DFT results

Within r2SCAN+rVV10, Au2SbI (space group P-3, #147) is found to have a unit cell volume (72 atoms) of 2062 Å³.
Within DFT (r2SCAN), Nd5Ga3 (space group I4/mcm, #140) is found to have a unit cell volume of 905.3 Å³ and a number of atoms in the cell of 32.
InGa5P2Sb4 (space group P3m1, #156) was studied in DFT-PBEsol, where its unit cell volume (12 atoms) equals 318.6 Å³.
SiSe2 (space group C2/c, #15) was studied in rVV10 (remark: doubtful: it relaxed to a cell whose proportions differ from the given one's by over 8%), where its unit cell volume (Z = 4) equals 337.9 Å³.
Within DFT (r2SCAN), Ca3NiIn3Ge2 (space group P-62m, #189) is found to have a unit cell volume (Z = 1) of 201.1 Å³ and a volume per atom of 22.34 Å³.
Cu2CdSiTe4 (space group Fmm2) was studied in DFT-PBEsol, where its unit cell volume (32 atoms) equals 875.3 Å³.
Within DFT-PBEsol, LaAgPb2 (space group P4/nmm) is found to have a unit cell volume of 213.4 Å³ and a number of formula units Z of 2.
Tl4SiO4 (space group P4_2/n, #86) was studied in DFT (r2SCAN), where its unit cell volume equals 368.1 Å³ and its number of atoms in the cell equals 18.